ScCoCuGa intermetallic (space group F-43m) was studied in DFT-r2SCAN, where its magnetic moment equals 0.00 μB per atom.
Sc7Zr3 (space group C2/m) was studied in DFT-r2SCAN, where its magnetic moment equals 0.00 μB per atom.
Within DFT-r2SCAN, ordered Li3Se0.5S1.5 (space group R-3) is found to have a magnetic moment of 0.00 μB per atom.
the vanadium oxide V7O13 (space group P1) was studied in r2SCAN+U, where its magnetic moment equals 0.45 μB per atom.
Within DFT-r2SCAN, MnSi4P4 (space group P1) is found to have a magnetic moment of 0.11 μB per atom.
Within MS-PBEl, Mn3Sn intermetallic (space group P63/mmc) is found to have a magnetic moment of 1.32 μB per atom.
Within DFT-r2SCAN, the rubidium calcium neptunium oxide Rb2Ca2NpO6 (space group C2/m) is found to have a magnetic moment of 0.09 μB per atom.
Within TASK, CeAu2In (space group Fm-3m) is found to have a magnetic moment of 0.22 μB per atom.
Within r2SCAN+rVV10, SrLaZnRuO6 (space group Pc) is found to have a magnetic moment of 0.00 μB per atom.
jeppeite (K2Ti6O13) (space group C2/m) was studied in DFT-r2SCAN, where its magnetic moment equals 0.00 μB per atom.
Within DFT-r2SCAN, the indium silicide In7Si2 (space group P4/mmm) is found to have a magnetic moment of 0.00 μB per atom.
the titanium chromium gallium carbide TiCrGaC (space group P-3m1) was studied in DFT-r2SCAN, where its magnetic moment equals 0.00 μB per atom.